When NbV4Pt5 in P4/mmm is calculated with MACE-MPA-0 (machine-learned potential), the conventional cell volume is 147.1 Å³ and the number of formula units Z is 1. When trigonal GaAlNP in P3m1 is calculated with PBE, the cell volume V (Z = 2) is 125.6 Å³.